DFT results

Calculations on interstitial Si in NaMg4P3 [R-3m] with r²SCAN (remark: with the framework broken) yield a binding energy of one added Si atom of -2.88 eV.